Simulation summary

compound  space group  method  bulk modulus under hydrostatic pressure [GPa]
ScAlCO  P-3m1  r2SCAN+rVV10, under hydrostatic pressure  186